DFT results

Formula, Symmetry, Method, Result
LiVI3, R3c, PBE, "unit cell volume (hexagonal axes, Z = 6) 897.9 Å³; volume per atom 29.93 Å³"
face-centered cubic W, -, PET-OMat-S (machine-learned potential), volume of the conventional unit cell 65.89 Å³; number of atoms in the cell 4